DFT results

| formula | symmetry | method | result |
|---|---|---|---|
| ZrMo2IrSi4 | Pm, no. 6 | PET-OMat-S (machine-learned potential) | unit cell volume 120.0 Å³; number of formula units Z 1 |
| Na4Br3Cl | Pm-3m, no. 221 | DFT-LDA | volume of the unit cell 187.2 Å³; number of formula units Z 1 |